Within r2SCAN+rVV10, CsPaCl5 (space group C2/c) is found to have a volume per atom of 32 Å³/atom. Fe2PtNi5 (space group Cmmm) (+0.5% biaxial strain in the (001) plane) was studied in DFT-PBEsol, where its volume per atom equals 11 Å³/atom. Within GFN1-xTB (tight binding), SiGe (space group P-6m2) is found to have a volume per atom of 23 Å³/atom. Within MACE-MPA-0 (machine-learned potential), Ti5Ge3O (space group P63/mcm) is found to have a volume per atom of 14 Å³/atom. Within DFT-r2SCAN, Sn2Pb2GeSTe4 (space group Imm2) (-1% biaxial strain in the (001) plane) is found to have a volume per atom of 31 Å³/atom. Y6Bi2AsTe3 (space group C2/m) was studied in r2SCAN+rVV10, where its volume per atom equals 29 Å³/atom. Within r2SCAN+rVV10, Sc2SiSe5 (space group P-1) is found to have a volume per atom of 24 Å³/atom. Xe (space group P63/mmc) was studied in r2SCAN+D3(BJ), where its volume per atom equals 61 Å³/atom.